First-principles data

formula & space group & method & theoretical energy difference ΔE (absorption onset minus band gap) [eV] & photon energy hν at the 10 per micron onset of direct absorption [eV] & α at 589 nm (direct transitions only) [per μm] & ideal solar cell efficiency η (thickness L = 0.5 μm, direct absorption) [%] \\
\hline
TiMn₃CaSr₃O₁₂ & Pma2, No. 28 & r²SCAN+U shifted to the HSE06 gap & 0.40 & 2.69 & 0.029 & 13.9 \\
ZrCuSiAs-type LaZnAsO & P4/nmm & r²SCAN shifted to the HSE06 gap & 1.21 & 2.99 & 0.033 & 6.1 \\